DFT results

Mn2Si (I4/mmm) by r2SCAN -> ⟨ε_2^inter⟩ (800–2500 nm) 38
As2 La4 Sb1 Se1 (P2/m) by r2SCAN+rVV10 -> ⟨ε_2^inter⟩ (800–2500 nm) 1.0
Ag1 Ge3 Zr5 (P63/mcm) by r2SCAN -> ⟨ε_2^inter⟩ (800–2500 nm) 34
Ag1 S2 Y4 (Cmcm) by r2SCAN -> ⟨ε_2^inter⟩ (800–2500 nm) 26
Cu2 P1 Se3 (Imm2) by r2SCAN -> ⟨ε_2^inter⟩ (800–2500 nm) 7.3
MAX-phase Hf2SnN by r2SCAN -> ⟨ε_2^inter⟩ (800–2500 nm) 32
NiPtO4 (I41md) by r2SCAN+U -> ⟨ε_2^inter⟩ (800–2500 nm) 17
Ge1 Ru3 Ti2 (Cmmm) by r2SCAN -> ⟨ε_2^inter⟩ (800–2500 nm) 16
Co2 Pd1 Ti5 Zr2 (P4/mbm) by r2SCAN -> ⟨ε_2^inter⟩ (800–2500 nm) 46
CaRh4Ge2 (P42/mnm) by r2SCAN -> ⟨ε_2^inter⟩ (800–2500 nm) 39
Al3 Cu2 Ti1 (Cmmm) by r2SCAN -> ⟨ε_2^inter⟩ (800–2500 nm) 22
Nb5Ga3 (I4/mcm) by r2SCAN -> ⟨ε_2^inter⟩ (800–2500 nm) 40